[r²SCAN] YMnCo₄ [No. 216]: cell volume (Z = 4) = 335.0 Å³
[PBEsol] CoTiF₆ [No. 225] (remark: not the ground state): unit-cell volume (32 atoms) = 458.9 Å³
[HSE06] LiSr₂PO [No. 123]: volume of the unit cell = 101.8 Å³, number of atoms in the cell = 5
[HSE06] Sr₂PdCuN [No. 123]: volume of the conventional unit cell = 105.1 Å³, number of atoms in the cell = 5, volume per atom = 21.02 Å³
[r2SCAN+rVV10] Na₂PdS₂ [No. 36]: conventional cell volume = 391.4 Å³, number of formula units Z = 4, volume per atom = 19.57 Å³
[r2SCAN+D3] CoPS3 [C2/m] (remark: D3 may have made this false): volume of the conventional unit cell (20 atoms) = 375.4 Å³
[LDA] Zr₂Ge [No. 140]: volume of the conventional unit cell (Z = 4) = 228.3 Å³
[r²SCAN] LaCoIn₂ [No. 63]: unit cell volume = 351.8 Å³, number of atoms in the cell = 16
[rev-vdW-DF2] magnesium chromite [No. 227]: unit cell volume (56 atoms) = 580.7 Å³
[LAK] RbLiMg3O4 [Cm]: volume of the conventional unit cell = 229.9 Å³, number of atoms in the cell = 18, volume per atom = 12.77 Å³
[r2SCAN+U] TlCuZrF7 [Cmcm]: cell volume (Z = 4) = 589.2 Å³, volume per atom = 14.73 Å³
[OFR2] PtCu [No. 221]: unit cell volume = 26.48 Å³, number of atoms in the cell = 2